Simulation summary

A europium-on-thallium substitution in Al1 O4 Si1 Tl1 (Pnma, No. 62) was studied in r2SCAN with HSE06 band edges (remark: further charges may be stable), where its unpaired electrons (charge +2) equals 6 and its unpaired electrons (charge +1) equals 7.